Computed values

* alpha-mercury: DFT (LDA) conventional cell volume (hexagonal axes, 3 atoms) 72.63 Å³
* C3H4N4 in P2_1/c: r²SCAN+rVV10 cell volume 401.7 Å³, number of atoms in the cell 44, volume per atom 9.130 Å³
* SrMg5S6 in C2/m: hybrid DFT (HSE06) unit cell volume 459.2 Å³, number of atoms in the cell 24
* LiTaNb2N4 in Pnn2: DFT (r2SCAN) volume of the conventional unit cell 485.8 Å³, number of atoms in the cell 48, volume per atom 10.12 Å³